DFT-r2SCAN predicts that Ti3Ni4Bi4 (I-42m) (temperature: 600 K) has a cubic forces at classical thermal displacements percent of harmonic of 22, a four phonon percent of heat carrying phonons scattering of 8 and a tunnelling percent of conductivity of 3. DFT-r2SCAN predicts that Ga2Si2O7 (P21/c) (at 600 K) has a cubic forces at classical thermal displacements percent of harmonic of 18, a four phonon percent of heat carrying phonons scattering of 11 and a tunnelling percent of conductivity of 13. DFT-r2SCAN predicts that GdWO4Cl (C2/m) (temperature: 300 K) has a cubic forces at classical thermal displacements percent of harmonic of 14, a four phonon percent of heat carrying phonons scattering of 23 and a tunnelling percent of conductivity of 17. DFT-r2SCAN gives Ca2YSbO6 (Pc) (temperature: 300 K) a cubic forces at classical thermal displacements percent of harmonic of 14, a four phonon percent of heat carrying phonons scattering of 27 and a tunnelling percent of conductivity of 44. r2SCAN+rVV10 gives MgInGaSe4 (I-4) (temperature: 300 K) a cubic forces at classical thermal displacements percent of harmonic of 19, a four phonon percent of heat carrying phonons scattering of 9 and a tunnelling percent of conductivity of 1. DFT-r2SCAN gives NbAu2 (P6/mmm) (at 600 K) (remark: These force constants put the top of the spectrum at 198 cm⁻¹, where frozen waves give 189, so the fit is doubtful) a cubic forces at classical thermal displacements percent of harmonic of 24, a four phonon percent of heat carrying phonons scattering of 20 and a tunnelling percent of conductivity of 2. DFT-r2SCAN predicts that Cu2InBSe4 (I-4) (temperature: 300 K) has a cubic forces at classical thermal displacements percent of harmonic of 19, a four phonon percent of heat carrying phonons scattering of 11 and a tunnelling percent of conductivity of 4. DFT-r2SCAN gives NiSi (Pmmn) (temperature: 300 K) a cubic forces at classical thermal displacements percent of harmonic of 17, a four phonon percent of heat carrying phonons scattering of 7 and a tunnelling percent of conductivity of 1. DFT-r2SCAN gives Na5Tb4Si4O16F (I-4) (temperature: 300 K) a cubic forces at classical thermal displacements percent of harmonic of 14, a four phonon percent of heat carrying phonons scattering of 17 and a tunnelling percent of conductivity of 31. DFT-r2SCAN gives K2Mn3S4 (P2/c) (temperature: 300 K) a cubic forces at classical thermal displacements percent of harmonic of 23, a four phonon percent of heat carrying phonons scattering of 21 and a tunnelling percent of conductivity of 16. r2SCAN+U predicts that Mg3VO4 (P2/c) (temperature: 300 K) has a cubic forces at classical thermal displacements percent of harmonic of 13 and a four phonon percent of heat carrying phonons scattering of 6. DFT-r2SCAN predicts that Mn2Co21B6 (Fm-3m) (temperature: 600 K) has a cubic forces at classical thermal displacements percent of harmonic of 24, a four phonon percent of heat carrying phonons scattering of 7 and a tunnelling percent of conductivity of 18. DFT-r2SCAN predicts that SD-Li2PO2N (temperature: 300 K) has a cubic forces at classical thermal displacements percent of harmonic of 15, a four phonon percent of heat carrying phonons scattering of 5 and a tunnelling percent of conductivity of 2. DFT-r2SCAN gives Lu2Mo3O12 (C2/c) (at 300 K) a cubic forces at classical thermal displacements percent of harmonic of 14, a four phonon percent of heat carrying phonons scattering of 12 and a tunnelling percent of conductivity of 33. r2SCAN+rVV10 predicts that MgInGaTe4 (I-4) (at 600 K) has a cubic forces at classical thermal displacements percent of harmonic of 28, a four phonon percent of heat carrying phonons scattering of 15 and a tunnelling percent of conductivity of 4. DFT-r2SCAN predicts that ZrRuTe (F-43m) (at 300 K) has a cubic forces at classical thermal displacements percent of harmonic of 13, a four phonon percent of heat carrying phonons scattering of 5 and a tunnelling percent of conductivity of 1. r2SCAN+rVV10 predicts that BaSrMnS3 (Pnma) (temperature: 600 K) has a cubic forces at classical thermal displacements percent of harmonic of 28, a four phonon percent of heat carrying phonons scattering of 14 and a tunnelling percent of conductivity of 23. r2SCAN+U gives MnInCrO4 (Imma) (temperature: 600 K) a cubic forces at classical thermal displacements percent of harmonic of 23, a four phonon percent of heat carrying phonons scattering of 8 and a tunnelling percent of conductivity of 4. r2SCAN+U predicts that Sr2Mn2O5 (Pbam) (temperature: 300 K) has a cubic forces at classical thermal displacements percent of harmonic of 16, a four phonon percent of heat carrying phonons scattering of 7 and a tunnelling percent of conductivity of 9. DFT-r2SCAN gives YbBi2O4Br (P4/mmm) (temperature: 300 K) a cubic forces at classical thermal displacements percent of harmonic of 15, a four phonon percent of heat carrying phonons scattering of 10 and a tunnelling percent of conductivity of 3. r2SCAN+U gives CrMoSiO6 (P42nm) (at 300 K) a cubic forces at classical thermal displacements percent of harmonic of 12, a four phonon percent of heat carrying phonons scattering of 2 and a tunnelling percent of conductivity of 1. DFT-r2SCAN gives Bi4Ti3O12 (Cc) (at 300 K) a cubic forces at classical thermal displacements percent of harmonic of 14, a four phonon percent of heat carrying phonons scattering of 20 and a tunnelling percent of conductivity of 73. DFT-r2SCAN predicts that tongbaite (Cr3C2) (temperature: 600 K) has a cubic forces at classical thermal displacements percent of harmonic of 20, a four phonon percent of heat carrying phonons scattering of 5 and a tunnelling percent of conductivity of 8. DFT-r2SCAN gives GeNb2O6 (Cc) (at 600 K) a cubic forces at classical thermal displacements percent of harmonic of 20, a four phonon percent of heat carrying phonons scattering of 9 and a tunnelling percent of conductivity of 32.